DFT results

r2SCAN shifted to the HSE06 gap gives IrNd₃O₇ [#14] a refractive index at 589 nm (along b) of 2.42, a refractive index at 589 nm (at 35° from c) of 2.52 and a refractive index at 589 nm (at 14° from a) of 2.57.